We ran DFT (r2SCAN) on Zr3PbN (Cmcm) and found that its cell volume V is 378.2 Å³ and its number of formula units Z is 4. We ran DFT (r2SCAN) on Ti2In (#139) and found that its cell volume V is 111.6 Å³ and its number of atoms in the cell is 6. When Bi3SbSe3 (#11) is calculated with DFT (r2SCAN), the cell volume V (14 atoms) is 468.0 Å³. When Si2CGe (Pmn21) is calculated with DFT (PBEsol), the cell volume V is 117.6 Å³, the number of atoms in the cell is 8 and the volume per atom is 14.70 Å³.